First-principles data

r2SCAN meta-GGA gives AuNiSr2As2 (#187) a wavelength of the reflectance dip of 650 nm and a R at the reflectance dip of 30 %.
r2SCAN meta-GGA predicts that SnTiSb (#70) has a wavelength of the reflectance dip of 470 nm and a R at the reflectance dip of 51 %.
r2SCAN meta-GGA predicts that Bi2RhZr4 (#140) has a wavelength of the reflectance dip of 440 nm and a R at the reflectance dip of 43 %.
r2SCAN meta-GGA gives PaSi2 (#191) a wavelength of the reflectance dip of 560 nm and a R at the reflectance dip of 43 %.
r2SCAN meta-GGA predicts that Sc2Ca (#129) has a wavelength of the reflectance dip of 400 nm and a R at the reflectance dip of 34 %.
r2SCAN meta-GGA predicts that AlCuBa2 (#38) has a wavelength of the reflectance dip of 410 nm and a R at the reflectance dip of 42 %.
r2SCAN meta-GGA predicts that In3Ti2Mg (#123) has a wavelength of the reflectance dip of 720 nm and a R at the reflectance dip of 52 %.
r2SCAN meta-GGA predicts that NiZr2N2 (I4/mmm) has a wavelength of the reflectance dip of 460 nm and a R at the reflectance dip of 33 %.
r2SCAN meta-GGA predicts that PtRhAs (#216) has a wavelength of the reflectance dip of 480 nm and a R at the reflectance dip of 40 %.
r2SCAN meta-GGA gives SrCaGa2 (Cmcm) a wavelength of the reflectance dip of 410 nm and a R at the reflectance dip of 33 %.
r2SCAN meta-GGA gives ZnPt2Mn (#123) a wavelength of the reflectance dip of 400 nm and a R at the reflectance dip of 46 %.
r2SCAN meta-GGA gives Ca2Au3Ge (Pmm2) a wavelength of the reflectance dip of 540 nm and a R at the reflectance dip of 47 %.
r2SCAN meta-GGA predicts that Y3TaN4 (Cmmm) has a wavelength of the reflectance dip of 500 nm and a R at the reflectance dip of 6 %.
r2SCAN meta-GGA predicts that PdGe2 (#58) has a wavelength of the reflectance dip of 660 nm and a R at the reflectance dip of 49 %.
r2SCAN meta-GGA gives PtNi3Sc4 (#166) a wavelength of the reflectance dip of 490 nm and a R at the reflectance dip of 32 %.
r2SCAN meta-GGA gives FeCoP (P-62m) a wavelength of the reflectance dip of 740 nm and a R at the reflectance dip of 50 %.
r2SCAN meta-GGA predicts that ZnPt6Ca2B (#166) has a wavelength of the reflectance dip of 530 nm and a R at the reflectance dip of 51 %.
r2SCAN meta-GGA predicts that YbCoGe2 (Cmcm) has a wavelength of the reflectance dip of 500 nm and a R at the reflectance dip of 33 %.
r2SCAN meta-GGA predicts that Zr6In2Al (P-62m) has a wavelength of the reflectance dip of 530 nm and a R at the reflectance dip of 40 %.
r2SCAN meta-GGA gives Au4GaSn2Sb (P2/m) a wavelength of the reflectance dip of 650 nm and a R at the reflectance dip of 78 %.
r2SCAN+rVV10 predicts that BaGeSb (#187) has a wavelength of the reflectance dip of 710 nm and a R at the reflectance dip of 32 %.
r2SCAN meta-GGA predicts that BaNi2Sb2 (I4/mmm) has a wavelength of the reflectance dip of 440 nm and a R at the reflectance dip of 29 %.
r2SCAN meta-GGA gives La3N2Cl (P63/mmc) a wavelength of the reflectance dip of 530 nm and a R at the reflectance dip of 8 %.
r2SCAN meta-GGA gives AlGaCa (#186) a wavelength of the reflectance dip of 410 nm and a R at the reflectance dip of 57 %.
r2SCAN meta-GGA predicts that Sn3Pd4CaBa2 (#115) has a wavelength of the reflectance dip of 500 nm and a R at the reflectance dip of 33 %.
r2SCAN meta-GGA predicts that PdSc2B6 (#55) has a wavelength of the reflectance dip of 660 nm and a R at the reflectance dip of 43 %.
r2SCAN meta-GGA gives Ga3Ir4TiY2 (#115) a wavelength of the reflectance dip of 630 nm and a R at the reflectance dip of 48 %.
r2SCAN meta-GGA gives LaSiAs3 (#61) a wavelength of the reflectance dip of 630 nm and a R at the reflectance dip of 25 %.
r2SCAN meta-GGA predicts that In6Cu6Sc (#71) has a wavelength of the reflectance dip of 650 nm and a R at the reflectance dip of 58 %.
r2SCAN meta-GGA gives RuV2Ta3 (#123) a wavelength of the reflectance dip of 400 nm and a R at the reflectance dip of 51 %.
r2SCAN meta-GGA gives CuPd4Sr2P3 (#115) a wavelength of the reflectance dip of 680 nm and a R at the reflectance dip of 46 %.
r2SCAN meta-GGA predicts that AlCuYb (#189) has a wavelength of the reflectance dip of 420 nm and a R at the reflectance dip of 46 %.